Calculated properties

| Formula | Symmetry | Method | Unit-cell volume [Å³] | Number of formula units Z | Volume per atom [Å³] |
|---|---|---|---|---|---|
| HfTi3O8 | P2 | GFN1-xTB (tight binding) | 115.9 | 1 | 9.660 |